Computed values

Within PBEsol, Be2Zn3S4Se in I-4m2 ([100], [001] shear strain component = +3.6%) is found to have a lowest ω_opt(Γ) (< 0 if imaginary) of 71.87 cm^-1, an orientationally averaged electronic relative permittivity ε_r,∞ of 5.978 and a directionally averaged long-wavelength refractive index of 2.445.

Within bond-order (force field), Cd2Zn3Te5 in I-4m2 is found to have a lowest ω_opt(Γ) (< 0 if imaginary) of 44.43 cm^-1.